rhombohedral LiFeF₆ (R3̄, No. 148) / PBEsol / lowest zone-centre optic mode frequency (negative when imaginary): 81.71 cm^-1
hexagonal BiTeF (P6₃mc, No. 186) / PET-MAD-S 1.6 (machine-learned potential) / lowest zone-centre optic mode frequency (negative when imaginary): 12.16 cm^-1
TaW3Mo4 (Pmmm) / PBEsol / lowest zone-centre optic mode frequency (negative when imaginary): 99.95 cm^-1
trigonal BaLaNi₂As₂ (P3̄m1, No. 164) / PBEsol / lowest zone-centre optic mode frequency (negative when imaginary): 72.81 cm^-1
tetragonal BaPtNiAs₂ (I4̄m2, No. 119) / SevenNet-0 (machine-learned potential) / lowest zone-centre optic mode frequency (negative when imaginary): -27.33 cm^-1
Ba2SrS3 (Immm) / r2SCAN / lowest zone-centre optic mode frequency (negative when imaginary): 77.85 cm^-1 / average electronic part of the relative permittivity: 4.357 / n_avg (long-wavelength limit, mean over directions): 2.087
tetragonal BeHgGeSe₄ (I4̄, No. 82) / HISS / lowest zone-centre optic mode frequency (negative when imaginary): 56.13 cm^-1
monoclinic HfZrV₁₀ (C2/m, No. 12), +1.6% biaxial strain in (001), no Poisson relaxation / MACE-MPA-0 (machine-learned potential) / lowest zone-centre optic mode frequency (negative when imaginary): 75.17 cm^-1